First-principles data

When wurtsalt ZnZrN2 [P3m1, trigonal] (for T = 600 K) is calculated with r2SCAN meta-GGA, the frequency below which phonons contribute 50% of κL is 110 cm-1 and the frequency below which phonons contribute 90% of κL is 285 cm-1.

We ran r²SCAN+U on corundum-type Co4Nb2O9 (for T = 300 K) and found that its frequency below which phonons contribute 50% of κL is 68 cm-1 and its frequency below which phonons contribute 90% of κL is 166 cm-1.

We ran r²SCAN+rVV10 on Ba6PdSe5 [C2/m, monoclinic] (for T = 300 K) and found that its frequency below which phonons contribute 50% of κL is 44 cm-1 and its frequency below which phonons contribute 90% of κL is 90 cm-1.

We ran r2SCAN meta-GGA on InSbO4 [P21/c, monoclinic] (for T = 600 K) and found that its frequency below which phonons contribute 50% of κL is 81 cm-1 and its frequency below which phonons contribute 90% of κL is 207 cm-1.

When FeSeS [P21/c, monoclinic] (for T = 600 K) is calculated with r2SCAN meta-GGA, the frequency below which phonons contribute 50% of κL is 110 cm-1 and the frequency below which phonons contribute 90% of κL is 217 cm-1.

When NiIn2SnO6 [R3, rhombohedral] (for T = 600 K) is calculated with r²SCAN+U, the frequency below which phonons contribute 50% of κL is 61 cm-1 and the frequency below which phonons contribute 90% of κL is 172 cm-1.

We ran r2SCAN meta-GGA on ZrIrBi [F-43m] (at 300 K) and found that its frequency below which phonons contribute 50% of κL is 55 cm-1 and its frequency below which phonons contribute 90% of κL is 103 cm-1.

When Ca3Mn2O7 [Cmc21] (at 300 K) is calculated with r²SCAN+U, the frequency below which phonons contribute 50% of κL is 73 cm-1 and the frequency below which phonons contribute 90% of κL is 276 cm-1.

We ran r²SCAN+rVV10 on ordered InAs0.75P0.25 [Pmm2, orthorhombic] (for T = 300 K) and found that its frequency below which phonons contribute 50% of κL is 34 cm-1 and its frequency below which phonons contribute 90% of κL is 64 cm-1.

When MgFeP4O12 [C2/c] (at 600 K) is calculated with r²SCAN+U, the frequency below which phonons contribute 50% of κL is 68 cm-1 and the frequency below which phonons contribute 90% of κL is 504 cm-1.

When Rb2AgSb [Cmcm] (at 300 K) is calculated with r²SCAN+rVV10, the frequency below which phonons contribute 50% of κL is 24 cm-1 and the frequency below which phonons contribute 90% of κL is 77 cm-1.

We ran r²SCAN+rVV10 on HgCd2S3 [Cc, monoclinic] (for T = 300 K) and found that its frequency below which phonons contribute 50% of κL is 38 cm-1 and its frequency below which phonons contribute 90% of κL is 104 cm-1.